First-principles data

Fm-3m TiN(100)/Pm-3n Mo3Ge(100) by r²SCAN+rVV10 -> work of separation 2.57 J m-2, shortest interatomic distance across the interface 2.00 Å, ΔΦ (TiN relative to Mo3Ge) -1.09 eV
Sr2Ge2Si in Cmcm by r2SCAN meta-GGA -> total magnetic moment per atom 0.0 μB/atom
Y3Ga5O12 (YGG) in Ia-3d, Zr incorporated on the Y sublattice by r²SCAN with HSE06 band edges (remark: further charges may be stable) -> number of unpaired electrons in the +1 charge state 0.00, number of unpaired electrons in the 0 charge state 1
Ba3PdAl10O20 in C2/m, electrons by r²SCAN with spin–orbit coupling (remark: The electrons are so heavy that they may hop rather than move in bands, which the calculation assumes) -> Seebeck coefficient at 900 K and a carrier concentration of 1e+18 cm⁻³ -782 μV K⁻¹, Seebeck coefficient at 900 K and a carrier concentration of 1e+19 cm⁻³ -584 μV K⁻¹, Seebeck coefficient at 900 K and a carrier concentration of 1e+20 cm⁻³ -385 μV K⁻¹, Seebeck coefficient at 900 K and a carrier concentration of 1e+21 cm⁻³ -188 μV K⁻¹